Computed values

crystal  space group  case  method  remark  calculated Eg [eV]
RbTmSnBr6  P312  -  DFT-HSE06  4f levels left out  4.26
MnZr2TaO8  C2/m  -  DFT-HSE06  -  2.69
Mn2Co3Tl  Cmmm  -  DFT-PBEsol  -  0.00
SrAgGa2Sn  Imm2  -  HISS  -  0.00
IrRh3  P-6m2  -  DFT-HSE06  -  0.00
LiIn5S4Se4  P-42m  -  TASK  -  2.37
In4AlPAs4  R3m  -  r²SCAN+rVV10  -  0.63
Sr2Hf2ZrO8  C2/m  -  evGW0@PBEsol  -  6.48
AgAsO3  C2/c  -  DFT-HSE06  -  2.31
RuPt  Pmma  at the lattice parameters of FePt  DFT-HSE06  -  0.00
Mg2SnZnO4  P2/m  -  M06-SX  -  1.46
HgCoV2O7  C2  -  DFT-HSE06  -  2.87